First-principles data

Within PET-OMAD-S+D3(BJ) (machine-learned potential), a sheet of W5S6Se4 [Cm] (1L nanosheet) is found to have a cleavage energy of 0.88 J m-2.
Within PET-OMat-S+D3(BJ) (machine-learned potential), a sheet of Mo2S3Se [Pm] (4 ML) is found to have a cleavage energy of 0.55 J m-2.
Within PBE+D3(BJ), a sheet of NbWS2Se2 [Cm] (2 ML) is found to have a cleavage energy of 0.66 J m-2.
Within PBE+D3(BJ), a sheet of W3MoS6Se2 [Cm] (1L nanosheet) is found to have a cleavage energy of 0.56 J m-2.
Within PBE+D3(BJ), a sheet of Ge2RhVTe6 [R3] (2 layers) is found to have a cleavage energy of 0.52 J m-2.
A sheet of InTe [R3m] (1 layer) was studied in PBE+D3(BJ), where its cleavage energy equals 0.31 J m-2.
Within PET-MAD-S 1.6+D3(BJ) (machine-learned potential), a sheet of SnPtS2Se2 [P2/m] (2 layers) is found to have a cleavage energy of 0.40 J m-2.
A sheet of Sn2SSe [P2_1/m] (2 ML) was studied in rev-vdW-DF2, where its cleavage energy equals 0.48 J m-2.
Within PET-OMat-S+D3(BJ) (machine-learned potential), a sheet of BiSbSe2Te [R3m] (1L nanosheet) is found to have a cleavage energy of 0.39 J m-2.
A sheet of indium sulfide [R-3m] (1L nanosheet) was studied in r²SCAN+D3(BJ), where its cleavage energy equals 0.29 J m-2.
A sheet of BiSbGa2Te6 [Pm] (2 ML) was studied in SevenNet-0+D3(BJ) (machine-learned potential), where its cleavage energy equals 0.35 J m-2.
Within PBE+D3(BJ), a sheet of GaSBr [Pmmn] (2 ML) is found to have a cleavage energy of 0.26 J m-2.
Within optB86b-vdW, a sheet of Ge2SSe [Pmc2_1] (1L nanosheet) (remark: doubtful: it includes the strain energy of another functional's geometry) is found to have a cleavage energy of 0.52 J m-2.
Within PBE+D3(BJ), a sheet of TiSnS4 [P2/m] (2 ML) is found to have a cleavage energy of 0.43 J m-2.
A sheet of NbWS4 [Pm] (2 layers) was studied in rev-vdW-DF2, where its cleavage energy equals 0.56 J m-2.
A sheet of 3R-MoS2 [R3m] (2 layers) was studied in PBE+D3(BJ), where its cleavage energy equals 0.55 J m-2.
Within rev-vdW-DF2, a sheet of 2H graphite (carbon) (5 ML) is found to have a cleavage energy of 0.46 J m-2.
A sheet of BiSbTe3 [R3m] (1 layer) was studied in PBE+D3(BJ), where its cleavage energy equals 0.47 J m-2.
Within DFT-LDA, a sheet of InSbSeTe2 [R3m] (3 ML) is found to have a cleavage energy of 0.40 J m-2.
A sheet of BiAlS3 [P3m1] (2 ML) was studied in MACE-MPA-0+D3(BJ) (machine-learned potential), where its cleavage energy equals 0.30 J m-2.
Within PET-OMAD-S+D3(BJ) (machine-learned potential), a sheet of SnGeSe4 [C2/m] (1 layer) is found to have a cleavage energy of 0.61 J m-2.
A sheet of PbSiCS [R3m] (2 ML) was studied in revPBE+D3(BJ)+SOC, where its cleavage energy equals 0.36 J m-2.
Within vdW-DF-cx, a sheet of 3R-tungsten disulfide (1L nanosheet) is found to have a cleavage energy of 0.38 J m-2.
Within PET-OMat-S+D3(BJ) (machine-learned potential), a sheet of HfSn3S8 [C2/m] (2 ML) is found to have a cleavage energy of 0.34 J m-2.
A sheet of 2H-tin disulfide (2 ML) was studied in PBE+D3(BJ), where its cleavage energy equals 0.34 J m-2.
Within optB86b-vdW, a sheet of Sc2SeTe2 [R-3m] (2 ML) is found to have a cleavage energy of 0.40 J m-2.
A sheet of Bi2Sb2Se3Te3 [C2/m] (1L nanosheet) was studied in PBEsol+D3 (remark: doubtful: it includes the strain energy of another functional's geometry), where its cleavage energy equals 0.55 J m-2.
A sheet of 2H-tungsten ditelluride (3 ML) was studied in optB86b-vdW, where its cleavage energy equals 0.42 J m-2.
Within PET-OMat-S+D3(BJ) (machine-learned potential), a sheet of BiSbSeTe2 [R3m] (1L nanosheet) is found to have a cleavage energy of 0.39 J m-2.
Within PBE+D3(BJ), a sheet of antimony trisulfide [Pnma] (2 ML) is found to have a cleavage energy of 0.59 J m-2.
A sheet of In4TeSe2S [Cm] (1L nanosheet) was studied in r²SCAN+D3(BJ), where its cleavage energy equals 0.24 J m-2.
A sheet of Bi2Sb4Te9 [Cm] (2 layers) was studied in MACE-MPA-0+D3(BJ) (machine-learned potential), where its cleavage energy equals 0.50 J m-2.